{"formula": "Rb2UZrO6", "sg": "Fm-3m", "xc": "LDA", "net moment [μB per atom]": 0.00}
{"formula": "GePN3", "sg": "P2_1", "xc": "r2SCAN", "net moment [μB per atom]": 0.00}
{"formula": "CuMgGa4S8", "sg": "P1", "xc": "PBEsol", "remark": "the magnetic order is undecided", "net moment [μB per atom]": 0.00}
{"formula": "RhPt2Al2", "sg": "I4/mmm", "xc": "r2SCAN", "net moment [μB per atom]": 0.00}
{"formula": "rubidium zinc indium phosphide (RbZnIn2P3)", "sg": "P3m1", "xc": "r2SCAN", "net moment [μB per atom]": 0.00}
{"formula": "3R-MoTe2", "sg": "R3m", "xc": "r2SCAN+D4", "net moment [μB per atom]": 0.00}
{"formula": "Cs3Na2Br5", "sg": "Cmmm", "xc": "r2SCAN", "net moment [μB per atom]": 0.00}
{"formula": "CaGa", "sg": "Cmcm", "xc": "r2SCAN", "net moment [μB per atom]": 0.00}
{"formula": "tungsten nickel silicide (WNiSi)", "sg": "P3m1", "xc": "r2SCAN", "remark": "the magnetic order is undecided", "net moment [μB per atom]": 0.13}
{"formula": "lutetium aluminum boride (Lu2AlB6)", "sg": "Pmma", "xc": "PBE", "net moment [μB per atom]": 0.00}
{"formula": "cesium indium fluoride (CsInF4)", "sg": "P4/mmm", "xc": "r2SCAN", "net moment [μB per atom]": 0.00}
{"formula": "Fr2GeH6", "sg": "Fm-3m", "xc": "r2SCANh", "net moment [μB per atom]": 0.00}